DFT results

## tetragonal Tl$_{4}$CdI$_{6}$ (space group P4/mnc, tetragonal)
r²SCAN+rVV10 results
total magnetic moment per formula unit: 0.00 μB

## Eu10MgCd (space group I4/mmm)
v2-sregTM results
remark: another spin order may be lower
total magnetic moment: 75.64 μB/formula unit